Computed values

Pb2MnO4 (space group P-421c); r2SCAN meta-GGA; cohesive energy 4.50 eV atom⁻¹
reedmergnerite (NaSi$_3$BO$_8$); r2SCAN meta-GGA; cohesive energy 6.22 eV atom⁻¹
platinum diarsenide (PtAs$_2$) (space group Pa$\bar{3}$); r2SCAN meta-GGA; cohesive energy 4.38 eV atom⁻¹
Cs$_4$Ge(P$_2$Se$_6$)$_2$ (space group Pca2$_1$); r2SCAN meta-GGA; cohesive energy 3.10 eV atom⁻¹
C15 ZrZn$_2$ (space group Fd$\bar{3}$m); r2SCAN+rVV10; cohesive energy 3.50 eV atom⁻¹
lithium tetraborate (Li$_2$B$_4$O$_7$) (space group I4$_1$cd); r2SCAN meta-GGA; cohesive energy 6.23 eV atom⁻¹
rock-salt SrO (space group Fm-3m); r2SCAN meta-GGA; cohesive energy 5.29 eV atom⁻¹; vs observed: cohesive energy = 5.2 eV per atom (atomization enthalpy at 298 K, from measured heats, thermochemical cycle)